compound & symmetry & theory & remark & result & experimental value \\
\hline
orthorhombic WV2C & Cmcm & PBEsol+DMFT & - & electronic specific-heat coefficient γ 4.732 mJ/(mol K²) & - \\
half-Heusler ScPdBi & F-43m & PET-OMAD-S (machine-learned potential) & - & lowest optical-branch frequency at the BZ center (negative for an imaginary mode) 149.2 cm^-1; mean coefficient of linear thermal expansion at room temperature 11.54 10⁻⁶/K; Grüneisen parameter at room temperature 1.772; constant-pressure heat capacity at room temperature 72.99 J/(mol K); entropy at 298.15 K 112.80 J/(mol K) & - \\
ZrCu4Al & F-43m & r²SCAN & - & formation energy relative to the convex hull 83 meV per atom; atomisation energy per atom 4.35 eV per atom; total density of states (TDOS) at EF 0.51 per eV per atom; band value of the electronic specific heat coefficient 7.26 mJ/(mol K²); density ρ 7.49 g/cm³ & - \\
orthorhombic Sc2GeS4 & Pnma & r²SCAN & - & phonon entropy at 50 K 20.3 J/(mol K); phonon entropy at 100 K 63.7 J/(mol K); phonon entropy at 200 K 147.0 J/(mol K); phonon entropy at 298 K 207.2 J/(mol K); phonon entropy at 600 K 323.4 J/(mol K); phonon entropy at 1000 K 410.9 J/(mol K) & - \\
tetragonal FeCuAl2 & P4/mmm & r²SCAN & - & formation energy relative to the convex hull 0.0 meV per atom; atomisation energy per atom 4.21 eV per atom; total density of states (TDOS) at EF 0.44 per eV per atom; band value of the electronic specific heat coefficient 4.12 mJ/(mol K²); density ρ 5.74 g/cm³ & - \\
tetragonal Ba2Pd4AuBi3 & P-4m2 & r2SCAN+rVV10 & - & formation energy relative to the convex hull 28 meV per atom; atomisation energy per atom 4.01 eV per atom; total density of states (TDOS) at EF 0.48 per eV per atom; band value of the electronic specific heat coefficient 11.2 mJ/(mol K²); density ρ 10.12 g/cm³; spin-orbit-corrected formation energy per atom -0.614 eV per atom & - \\
rhombohedral CaScAu4Ga2 & R-3m & r²SCAN & - & formation energy relative to the convex hull 116 meV per atom; atomisation energy per atom 3.77 eV per atom; total density of states (TDOS) at EF 0.38 per eV per atom; band value of the electronic specific heat coefficient 7.12 mJ/(mol K²); density ρ 10.96 g/cm³; spin-orbit-corrected formation energy per atom -0.600 eV per atom & - \\
orthorhombic Hf5Ti & Imm2 & r²SCAN & - & formation energy relative to the convex hull 33 meV per atom; atomisation energy per atom 6.05 eV per atom; total density of states (TDOS) at EF 0.70 per eV per atom; band value of the electronic specific heat coefficient 9.90 mJ/(mol K²); density ρ 12.22 g/cm³; spin-orbit-corrected formation energy per atom 0.028 eV per atom & - \\
monoclinic Ca2ZnSn2 & C2/m & r²SCAN & - & formation energy relative to the convex hull 34 meV per atom; atomisation energy per atom 3.05 eV per atom; total density of states (TDOS) at EF 0.21 per eV per atom; band value of the electronic specific heat coefficient 2.45 mJ/(mol K²); density ρ 4.81 g/cm³; spin-orbit-corrected formation energy per atom -0.621 eV per atom & - \\
tetragonal Ag2SeO4 & I-42m & r²SCAN & - & heat capacity at 50 K and constant volume 56.7 J/(mol K); heat capacity at 100 K and constant volume 87.5 J/(mol K); heat capacity at 200 K and constant volume 120.4 J/(mol K); heat capacity at 298 K and constant volume 139.3 J/(mol K); heat capacity at 600 K and constant volume 162.4 J/(mol K); heat capacity at 1000 K and constant volume 170.1 J/(mol K) & - \\
a-SiN1.222 (density 2.443 g/cm³) & - & r2SCAN+rVV10 & a learned potential made the glass & phonon entropy Sph (T = 300 K) 1.31 k_B per atom; phonon zero-point energy 104 meV per atom & - \\
tetragonal Rh3PdPt12 & P4/mmm & r²SCAN & - & formation energy relative to the convex hull 6 meV per atom; atomisation energy per atom 5.56 eV per atom; total density of states (TDOS) at EF 1.27 per eV per atom; band value of the electronic specific heat coefficient 48.0 mJ/(mol K²); density ρ 19.04 g/cm³ & - \\
tetragonal NiAgIn4 & P4/mmm & PBEsol+DMFT & - & electronic specific-heat coefficient γ 5.544 mJ/(mol K²) & - \\
ferroelectric LiTaO3 & R3c & r²SCAN & - & phonon entropy at 50 K 4.5 J/(mol K); phonon entropy at 100 K 19.0 J/(mol K); phonon entropy at 200 K 56.5 J/(mol K); phonon entropy at 298 K 90.0 J/(mol K); phonon entropy at 600 K 164.0 J/(mol K); phonon entropy at 1000 K 224.5 J/(mol K) & standard entropy = 90 J/(mol K) (hexagonal, 298 K) \\
rhombohedral MoAl4C3 & R-3m & PET-MAD, harmonic, on a structure that the potential relaxed and DFT didn't & - & upper-to-lower edge frequency ratio of the lowest phonon band gap (machine-learning potential, 1 if no gap) 1.07; zero-point vibrational energy (ZPVE) from a machine-learning interatomic potential 77.9 meV per atom; MLIP vibrational entropy S_vib at 298 K 130.4 J/(mol K) & - \\
orthorhombic LiTiZnGa & Pmmm & PBEsol+DMFT & - & electronic specific-heat coefficient γ 5.932 mJ/(mol K²) & - \\